Within DFT (PBEsol), cubic double perovskite Cs₂AgInBr₆ is found to have an incompressibility of 29 GPa.